Simulation summary

crystal, symmetry, system, functional, change of the cell's net moment with one Cu atom added [μB]
LiScHf3Te4Se4, P3m1, interstitial Cu atom (Cu_i), r2SCAN+rVV10, 0.00